DFT results

Al₄CoRh₂ in R3̄m was studied in HSE06, where its lowest optical phonon frequency at Γ (imaginary shown as negative) equals 110.1 cm-1.
PtBi on 4H-SiC(000-1) was studied in r²SCAN with HSE06 band edges (remark: this method failed its lab check), where its φ_Bn equals 1.28 eV and its φ_Bp equals 1.86 eV.
Within r²SCAN, GaAlLi₂I₈ in C2 (+0.75% strain applied along the [001] axis) is found to have a lowest optical phonon frequency at Γ (imaginary shown as negative) of 23.57 cm-1, a mean electronic dielectric constant ε_∞ of 3.326 and a directionally averaged long-wavelength refractive index of 1.824.
amorphous In66Ga24Sn10 oxide was studied in r²SCAN+rVV10 (remark: a learned potential made the glass), where its ρ equals 6.60 g/cm^3.